First-principles data

Formula & Space group & System & Functional & Remark & Magnetic moment [μB/atom] \\
\hline
rock-salt BaO & Fm-3m, cubic & - & r²SCAN+rVV10 & - & 0.0 \\
SbAsS3 & Pnma, orthorhombic & - & HSE06+D3 & - & 0.0 \\
Bi2Ca2Te2S3 & P-3m1, trigonal & - & r²SCAN+rVV10 & - & 0.0 \\
NiBiO4 & I41md, tetragonal & - & r²SCAN+U & - & 0.2 \\
V3GaO8 & Cm, monoclinic & - & r²SCAN+U & - & 0.2 \\
In2Ir2O7 & Fd-3m & - & r²SCAN & - & 0.2 \\
SnCrRbTe3 & P21/m, monoclinic & - & r²SCAN+rVV10 & - & 0.5 \\
Ni5Ru & Amm2, orthorhombic & biaxially strained by +1.2% in the (010) plane & HSE06 & - & 1.0 \\
PdNb3 & Pm-3n, cubic & - & r²SCAN & - & 0.0 \\
Al2Ru3Mn & Cmmm, orthorhombic & - & r²SCAN & - & 0.4 \\
IrCoNb2Zr2Si4 & C222, orthorhombic & - & PBEsol+SOC & - & 0.1 \\
FeSiO3 & Pbca & - & r²SCAN+U & - & 0.0 \\
NiFe2Mn & R-3m, rhombohedral & - & PBEsol & doubtful & 0.6 \\
TaV2Te6 & C2/m & - & r²SCAN+rVV10 & - & 0.4 \\
CsFePO4·6H2O & P1, triclinic & - & r²SCAN+U & - & 0.2 \\
GaCo2LiSe4 & I-42m, tetragonal & - & mBJ & - & 0.0 \\
MoTe2F & R-3m & on the lattice of CrTe2F & PBEsol & - & 0.2 \\
IrRe8W & Amm2, orthorhombic & - & r²SCAN & - & 0.0 \\
Ni2Cu2Co & I4mm, tetragonal & - & PBEsol & - & 0.5 \\
Mg2Sc7 & P-31m, trigonal & - & r²SCAN & - & 0.4 \\
CuAg3Na3Cl8 & C2/m, monoclinic & - & r²SCAN+U & - & 0.0 \\
CdInSbTe & Pmn21 & - & HSE06+D3 & - & 0.0 \\
CsHgSb & Cmcm & - & r²SCAN+rVV10 & - & 0.0 \\
Hg3BeS4 & I-42m & - & r²SCAN+rVV10 & - & 0.0 \\
VSn2PtSe8 & P3m1 & +1.6% uniaxial strain along [0001], other dimensions held & HSE06 & - & 0.1 \\
Co6Pd2FeNi & Amm2 & - & PBEsol & - & 1.4 \\
NiBa2TeO6 & R-3m, rhombohedral & - & r²SCAN+U & - & 0.0 \\
Cs2PuBr6 & P-3m1 & - & HISS & - & 0.4 \\
PtNiCo2 & Pmma, orthorhombic & - & r²SCAN & - & 1.2 \\
BaBiCuF7 & P21/c & - & r²SCAN & the magnetic order is undecided & 0.0 \\
WCr3Sb8 & P422, tetragonal & biaxially strained by -3.6% in the (110) plane, cell otherwise fixed & optB88-vdW & - & 0.6 \\
AgPd8Ni2 & C2/m, monoclinic & - & r²SCAN & - & 0.4 \\